DFT results

Calculations on chromium replacing molybdenum in monoclinic ClErMoO₄ [C2/m] (growth conditions most conducive to defect formation) with r²SCAN with HSE06 band edges (remark: further charges may be stable) yield a formation energy for E_F in the middle of the band gap of 1.64 eV.
Calculations on the Heusler Co₂SnZr (111) surface (outermost layer Co, subsurface Sn) with DFT-r2SCAN yield an E_vac − E_F of 3.5 eV.
With r²SCAN+rVV10 with HSE06 band edges, we obtain for nitrogen replacing selenium in trigonal ordered Cd₀.₅Zn₀.₅Se [P3m1] (1b site (1/3, 2/3, 0.85)) (remark: further charges may be stable) a (0/-) acceptor level above the valence band of 0.20 eV and a (0/-) acceptor level below the conduction band of 1.55 eV.
Calculations on cubic AgAu₂Pd [Fm3̄m] with PET-OMat-S (machine-learned potential) yield an elastic constant C11 of 119.8 GPa, an elastic constant C12 of 129.3 GPa and an elastic constant C44 of 68.65 GPa.